First-principles data

the cadmium tin mercury sulfide CdSnHg2S4 [Pmmm, No. 47] was studied in GGA-PBEsol, where its cell volume V equals 167.2 Å³ and its number of atoms in the cell equals 8.
CsCl-type SrCd was studied in SevenNet-0 (machine-learned potential), where its unit cell volume (2 atoms) equals 68.05 Å³.
intermetallic Mg2Ti2Zr [I4/mmm, No. 139] was studied in GGA-PBEsol, where its volume of the conventional unit cell equals 198.5 Å³ and its number of atoms in the cell equals 10.
intermetallic Sc2Pd3In2 [R-3m, No. 166] was studied in HSE06, where its volume of the conventional unit cell (hexagonal axes, 21 atoms) equals 403.5 Å³.
C9H16O3 [P21] was studied in r2SCAN+rVV10, where its unit cell volume equals 445.2 Å³ and its number of atoms in the cell equals 56.
intermetallic NiZn [C2/m, No. 12] was studied in PET-OMat-S (machine-learned potential), where its unit cell volume equals 48.06 Å³ and its number of atoms in the cell equals 4.
Within GGA-PBEsol, the zirconium gold fluoride ZrAuF6 [Fm-3m, No. 225] is found to have a unit cell volume of 613.7 Å³, a number of formula units Z of 4 and a volume per atom of 19.18 Å³.
SbIn3S6 [P21/m] was studied in PET-OMAD-S (machine-learned potential), where its unit cell volume equals 455.0 Å³, its number of atoms in the cell equals 20 and its volume per atom equals 22.75 Å³.